r²SCAN+rVV10 run on monoclinic Tl₂TbBiS₄ in No. 10 finished: formation energy per atom = -1.1 eV/atom
r²SCAN run on trigonal La₂Pd₆Zn in No. 164 finished: formation energy per atom = -0.8 eV/atom
r²SCAN+rVV10 run on tetragonal RbLi₂AsSe₄ in No. 121 finished: formation energy per atom = -0.9 eV/atom
r²SCAN run on monoclinic CoIr₃ in No. 12 finished: formation energy per atom = 0.0 eV/atom